| Compound | Symmetry | Case | Method | Remark | Result |
|---|---|---|---|---|---|
| LaPd2Al2 | P4/nmm, no. 129 | - | r²SCAN | - | energy above the ground-state hull 0.0 meV atom⁻¹; cohesive energy (E_coh) 4.75 eV atom⁻¹; total DOS at the Fermi energy 0.71 per eV per atom; bare linear specific-heat coefficient γ_b 8.35 mJ/(mol K²); density ρ 6.83 g/cm^3 |
| KPdTl | P21/m, no. 11 | - | r²SCAN | - | energy above the ground-state hull 0.0 meV atom⁻¹; cohesive energy (E_coh) 2.58 eV atom⁻¹; total DOS at the Fermi energy 0.25 per eV per atom; bare linear specific-heat coefficient γ_b 1.74 mJ/(mol K²); density ρ 6.56 g/cm^3; spin-orbit-corrected formation energy per atom -0.261 eV atom⁻¹ |
| Ni2Cu | P-3m1, no. 164 | - | PBEsol+DMFT | - | Sommerfeld constant 39.60 mJ/(mol K²) |
| Ti3Ta | Cmcm, no. 63 | - | r²SCAN | - | energy above the ground-state hull 86 meV atom⁻¹; cohesive energy (E_coh) 5.42 eV atom⁻¹; total DOS at the Fermi energy 1.10 per eV per atom; bare linear specific-heat coefficient γ_b 10.32 mJ/(mol K²); density ρ 7.71 g/cm^3; spin-orbit-corrected formation energy per atom 0.081 eV atom⁻¹ |
| Hf3Fe4P4 | Immm, no. 71 | - | r²SCAN | - | energy above the ground-state hull 72 meV atom⁻¹; cohesive energy (E_coh) 5.49 eV atom⁻¹; total DOS at the Fermi energy 0.58 per eV per atom; bare linear specific-heat coefficient γ_b 15.0 mJ/(mol K²); density ρ 9.62 g/cm^3; spin-orbit-corrected formation energy per atom -0.822 eV atom⁻¹ |
| ZrNb4Mo | C2/m, no. 12 | - | r²SCAN | - | energy above the ground-state hull 58 meV atom⁻¹; cohesive energy (E_coh) 6.17 eV atom⁻¹; total DOS at the Fermi energy 1.19 per eV per atom; bare linear specific-heat coefficient γ_b 16.80 mJ/(mol K²); density ρ 8.46 g/cm^3 |
| PdPt3Al8 | Pm-3m, no. 221 | - | PET-OMAD-S (machine-learned potential) | - | linear CTE α_avg (300 K) 7.722 10⁻⁶/K; overall Grueneisen parameter (T = 300 K) 1.369; heat capacity at constant pressure (300 K) 274.6 J/(mol K); standard entropy at 298.15 K 342.5 J/(mol K) |
| β-cristobalite-like CO2 | - | - | r2SCAN, harmonic, at constant volume | - | harmonic heat capacity C_V at 298 K (r2SCAN) 32.4 J/(mol K) |
| HfPd8Ga2 | C2/m, no. 12 | - | r²SCAN | - | energy above the ground-state hull 77 meV atom⁻¹; cohesive energy (E_coh) 4.69 eV atom⁻¹; total DOS at the Fermi energy 0.43 per eV per atom; bare linear specific-heat coefficient γ_b 11.2 mJ/(mol K²); density ρ 11.59 g/cm^3; spin-orbit-corrected formation energy per atom -0.610 eV atom⁻¹ |
| NaHoGeO4 | Pnma | - | r²SCAN | - | S_vib at 50 K 9.8 J/(mol K); S_vib at 100 K 38.5 J/(mol K); S_vib at 200 K 98.7 J/(mol K); S_vib at 298 K 147.7 J/(mol K); S_vib at 600 K 253.4 J/(mol K); S_vib at 1000 K 338.1 J/(mol K) |
| HfNiRh4Zn2 | P4/mmm, no. 123 | - | r²SCAN | - | energy above the ground-state hull 46 meV atom⁻¹; cohesive energy (E_coh) 5.02 eV atom⁻¹; total DOS at the Fermi energy 0.18 per eV per atom; bare linear specific-heat coefficient γ_b 3.44 mJ/(mol K²); density ρ 11.57 g/cm^3; spin-orbit-corrected formation energy per atom -0.559 eV atom⁻¹ |
| BaPd2BiSb | P21/m, no. 11 | - | r2SCAN+rVV10 | - | energy above the ground-state hull 0.0 meV atom⁻¹; cohesive energy (E_coh) 4.10 eV atom⁻¹; total DOS at the Fermi energy 0.48 per eV per atom; bare linear specific-heat coefficient γ_b 5.70 mJ/(mol K²); density ρ 9.04 g/cm^3; spin-orbit-corrected formation energy per atom -0.790 eV atom⁻¹ |
| VCo4H5 | I4/m | double counting: fixed, bands: pbesol, kelvin: 600 | PBEsol+DMFT at 600 K with a fixed double counting | - | magnetic-ion character at the poorer band edge in DMFT, set to 0 if gapless or if a wide band determines the gap 0.00 %; electronic heat capacity coefficient by DMFT 45 mJ/(mol K²) |
| NbCu2 | P63/mmc, no. 194 | - | PBEsol+DMFT | - | Sommerfeld constant 10.116 mJ/(mol K²) |
| Ag8Au4Bi | Pmm2, no. 25 | - | r²SCAN | - | energy above the ground-state hull 83 meV atom⁻¹; cohesive energy (E_coh) 2.97 eV atom⁻¹; total DOS at the Fermi energy 0.27 per eV per atom; bare linear specific-heat coefficient γ_b 8.3 mJ/(mol K²); density ρ 12.44 g/cm^3; spin-orbit-corrected formation energy per atom 0.025 eV atom⁻¹ |
| Y4Pd12Ga | Im-3m, no. 229 | - | r²SCAN | - | energy above the ground-state hull 0.0 meV atom⁻¹; cohesive energy (E_coh) 4.94 eV atom⁻¹; total DOS at the Fermi energy 0.13 per eV per atom; bare linear specific-heat coefficient γ_b 5.4 mJ/(mol K²); density ρ 9.57 g/cm^3 |
| Ba5Ti2N6 | P-1 | - | r²SCAN | - | constant-volume heat capacity at 50 K 87 J/(mol K); constant-volume heat capacity at 100 K 161 J/(mol K); constant-volume heat capacity at 200 K 237 J/(mol K); constant-volume heat capacity at 298 K 273 J/(mol K); constant-volume heat capacity at 600 K 308 J/(mol K); constant-volume heat capacity at 1000 K 318 J/(mol K) |
| amorphous Au22Ni61P17 | - | - | r²SCAN | a learned potential made the glass; the alloy has partly unmixed | vibrational entropy at 300 K 4.04 k_B per atom; ZPE 34.5 meV atom⁻¹ |
| tetragonal Mn3Ge | I4/mmm, no. 139 | - | r²SCAN | - | constant-volume heat capacity at 50 K 15.6 J/(mol K); constant-volume heat capacity at 100 K 53.2 J/(mol K); constant-volume heat capacity at 200 K 83.6 J/(mol K); constant-volume heat capacity at 298 K 92.0 J/(mol K); constant-volume heat capacity at 600 K 97.6 J/(mol K) |
| V2MoGe6 | C222 | - | PBEsol+DMFT | - | Sommerfeld constant 13.806 mJ/(mol K²) |
| Ir2PtNi | Cmcm, no. 63 | - | PBEsol+DMFT | - | Sommerfeld constant 11.612 mJ/(mol K²) |
| Co5Al7 | Amm2 | - | PBEsol+DMFT | - | Sommerfeld constant 32.90 mJ/(mol K²) |
| Ti4MoPt | P4/mmm, no. 123 | - | PBEsol+DMFT | - | Sommerfeld constant 20.232 mJ/(mol K²) |
| YbGa2 | P63/mmc, no. 194 | - | r²SCAN | - | S_vib at 50 K 16.2 J/(mol K); S_vib at 100 K 46.8 J/(mol K); S_vib at 200 K 90.9 J/(mol K); S_vib at 298 K 119.1 J/(mol K); S_vib at 600 K 170.4 J/(mol K); S_vib at 1000 K 208.5 J/(mol K) |